Simulation summary

formula, system, method, binding energy per unit area between the two layers [J/m²]
MoSTe, "two-dimensional structure, two layers, parallel, Te over S", DFT (LDA), 0.176
InTe, "two-dimensional structure, two layers, turned 180°, Te over In", DFT (LDA), 0.168
BiSbSe3, "two-dimensional structure, two layers, turned 180°, Se over a deeper Se", r2SCAN+D3(BJ), 0.310
In2SSe, "two-dimensional structure, two layers, turned 180°, Se over a hollow", PET-OMat-S+D3(BJ) (machine-learned potential), 0.295